Calculated properties

[DFT-PBEsol] BaMgGe (space group Pnma): unit cell volume = 327.4 Å³, number of formula units Z = 4
[DFT-PBEsol] RhIn2 (space group Fm-3m): unit cell volume (Z = 4) = 248.5 Å³
[DFT-r2SCAN] Ta5Zn (space group P2/m): unit cell volume = 104.4 Å³, number of formula units Z = 1
[PET-OMat-S+D3(BJ) (machine-learned potential)] Mg3CdHg2Zn2Te8 (space group C2): unit cell volume (32 atoms) = 1037 Å³
[DFT-r2SCAN] SrYCuSe3 (space group Cmcm): unit cell volume = 588.2 Å³, number of formula units Z = 4
[MEAM (force field)] Pd3Cu (space group Cmmm): unit cell volume = 110.7 Å³, number of atoms in the cell = 8
[DFT-PBEsol] In4AlAs5 (space group I-4): unit cell volume = 539.3 Å³, number of formula units Z = 2
[HSE06+D3] AlTeBr3Cl4 (space group P213): unit cell volume (Z = 4) = 1183 Å³